Simulation summary

* CdCN2 [No. 166], Vac_N^{0} defect, under nitrogen-rich conditions: r2SCAN unrelaxed formation energy E_f 3.31 eV, Δμ_tot 1 Bohr magnetons
* SnAu2BaS4 [No. 20], for T = 300 K: r2SCAN+rVV10 ω at 50% κph accumulation 26 cm⁻¹, ω at 90% κph accumulation 63 cm⁻¹
* InIrTi [No. 12]: r2SCAN 450 nm reflectance 48 %, 550 nm reflectance 50 %, 633 nm reflectance 52 %, 650 nm reflectance 52 %
* ordered Nb0.5Ta0.5Mo2 [No. 65], [100], [001] shear strain component = +3%: HISS computed electronic band gap 0.0 eV
* Sn0.65Zn0.22W0.13O1.91 glass: r2SCAN (remark: a learned potential made the glass) low-frequency dielectric constant 15.060
* BiFrPo2 [No. 166]: r2SCAN+rVV10 mean atomic volume 44 A^3/atom
* B0.933Ni0.067As [No. 216], disordered solid solution: r2SCAN mixing energy 38.3 meV/atom, regular solution parameter Ω 1.232 eV per shared site, net spin magnetic moment per atom 0.03 μB per atom, crystallographic density Dx 5.29 g cm⁻³, excess volume relative to Vegard's law 0.1 %
* Cu8Ge3 [No. 12]: r2SCAN magnetic moment 0.0 μB per atom
* ZnSO4 [No. 216]: r2SCAN shifted to the HSE06 gap direct absorption onset at α = 10 μm⁻¹ 7.98 eV, α_direct at λ = 589 nm 0.00 per μm, theoretical maximum power conversion efficiency of a 0.5 μm thick solar cell from direct absorption 0.0 %
* SrAlO4B [No. 56], holes in the valence band: HSE06 with spin–orbit coupling (remark: The holes are so heavy that they may hop rather than move in bands, which the calculation assumes) (PF/τ)_max (900 K) 8.0 ×10¹⁰ W/(m K² s)
* Cu2NiBa [No. 160]: SevenNet-0 (machine-learned potential) ΔEf 0.0 eV atom⁻¹
* La2AuZnGe2 [Pmm2]: r2SCAN net spin magnetic moment including spin–orbit interaction 0.15 μB per formula unit